Simulation summary

compound & symmetry & theory & average linear thermal expansion coefficient at 300 K (machine-learning potential) [ppm/K] & MLIP-predicted mean CLTE, 300 K to 1000 K [ppm/K] & average Grüneisen parameter at 300 K from a machine-learning potential & (∂P/∂T)_V at 300 K from a machine-learned interatomic potential [MPa/K] & linear thermal expansion coefficient along the a axis at 300 K from a machine-learning potential [ppm/K] & linear thermal expansion coefficient along the b axis at 300 K from a machine-learned potential [ppm/K] \\
\hline
NbTi$_2$B$_4$ & Imm2, no. 44 & a learned potential, quasi-harmonic to first order, on a structure that the potential relaxed and DFT didn't & 5.1 & 6.7 & 1.35 & 3.72 & 4.4 & 6.1 \\